Calculated properties

* Zr₃Al [I4/mmm]: r2SCAN meta-GGA density of states at the Fermi level 0.94 per eV per atom
* Fr₄BiBr [C2/c]: r2SCAN+rVV10 density of states at the Fermi level 0.031 per eV per atom
* Ni₉AlSb₂ [P4/mmm]: r2SCAN meta-GGA density of states at the Fermi level 0.37 per eV per atom
* NiBr3 [R-3]: r2SCAN+U+rVV10 density of states at the Fermi level 0.93 per eV per atom